Formula & Symmetry & Method & Result \\
\hline
CoZn$_{2}$F$_{6}$ & #113 & r²SCAN+U & volume of the unit cell (Z = 8) 834.5 Å³ \\
Al$_{9}$NbTaTi & #42 & PET-OMat-S (machine-learned potential) & volume of the unit cell (Z = 4) 765.9 Å³; volume per atom 15.96 Å³ \\
CuMnCr$_{10}$ & #12 & GGA-PBEsol & volume of the unit cell (24 atoms) 267.6 Å³ \\
Zn$_{3}$Be$_{2}$SSe$_{4}$ & #160 & MACE-MPA-0 (machine-learned potential) & volume of the unit cell (hexagonal axes) 618.5 Å³; number of atoms in the cell 30 \\
kesterite CuLi$_{2}$PS$_{4}$ & - & r²SCAN & volume of the unit cell 298.0 Å³; number of formula units Z 2 \\
Au$_{2}$PtTi & #123 & GGA-PBEsol & volume of the unit cell 64.31 Å³; number of atoms in the cell 4; volume per atom 16.08 Å³ \\
Si$_{7}$C & #25 & GGA-PBEsol & volume of the unit cell (Z = 1) 136.9 Å³ \\
YSc3Al4 & Im-3m & GGA-PBEsol & volume of the unit cell (16 atoms) 316.3 Å³ \\
MoVTi$_{2}$C$_{4}$ & #160 & r²SCAN & volume of the unit cell (hexagonal axes, 24 atoms) 236.5 Å³ \\
V$_{3}$InO$_{9}$ & #12 & r²SCAN+rVV10 & volume of the unit cell (52 atoms) 609.4 Å³; volume per atom 11.72 Å³ \\
Ge$_{7}$C & #6 & HSE12s & volume of the unit cell 157.8 Å³; number of atoms in the cell 8 \\
2H-WTe2 & P63/mmc & rev-vdW-DF2 & volume of the unit cell 152.8 Å³; number of atoms in the cell 6 \\
Ti$_{6}$Sc$_{3}$N$_{8}$ & #162 & r²SCAN & volume of the unit cell 180.9 Å³; number of formula units Z 1 \\
pyrite-type SiP2 & Pa-3 & r²SCAN & volume of the unit cell (Z = 4) 187.7 Å³ \\
In$_{2}$PAs & #166 & GGA-PBEsol & volume of the unit cell (hexagonal axes, 12 atoms) 257.2 Å³; volume per atom 21.43 Å³ \\
Bi$_{2}$SeS$_{2}$ & #166 & r²SCAN+rVV10 & volume of the unit cell (hexagonal axes, Z = 3) 407.2 Å³ \\